First-principles data

At the DFT (LDA) level, As1 B2 Ga2 P3 (#6) shows a unit-cell volume of 125.4 Å³ and a number of formula units Z of 1.
According to DFT (r2SCAN), Mg4 O16 Ti7 V1 (#166) has a unit cell volume (hexagonal axes, Z = 3) of 910.6 Å³.
At the DFT (r2SCAN) level, Hf4 N4 Sn3 Zr2 (#187) shows a unit cell volume of 207.2 Å³ and a number of formula units Z of 1.
According to DFT (r2SCAN), Ir2 Pr1 Zn9 (#141) has a unit cell volume of 757.0 Å³ and a number of atoms in the cell of 48.
At the DFT (r2SCAN) level, Ge1 Pt1 Zr1 (#216) shows a cell volume V (Z = 4) of 234.9 Å³.
At the r2SCAN+D4 level, germanium monosulfide (GeS) (#166) shows a volume of the conventional unit cell (hexagonal axes) of 256.8 Å³ and a number of formula units Z of 6.
At the DFT (r2SCAN) level, Ga2 N1 V3 (#213) shows a conventional cell volume of 282.0 Å³, a number of formula units Z of 4 and a volume per atom of 11.75 Å³.
According to DFT (r2SCAN), tin sesquiselenide (Sn2Se3) (#62) has a volume of the conventional unit cell (Z = 4) of 563.5 Å³.
According to PW91, rock-salt InN (Fm-3m) has a unit cell volume of 103.7 Å³ and a number of atoms in the cell of 8.
According to DFT (r2SCAN), As1 Cd1 K4 P1 (#11) has a unit cell volume (Z = 2) of 521.6 Å³ and a volume per atom of 37.26 Å³.
At the r2SCAN+rVV10 level, Bi1 I5 Sr4 (#12) shows a unit cell volume of 879.0 Å³ and a number of formula units Z of 2.
At the PBEsol+D3(BJ) level, MgZnO2 (Cm) shows a unit cell volume (16 atoms) of 187.4 Å³ and a volume per atom of 11.71 Å³.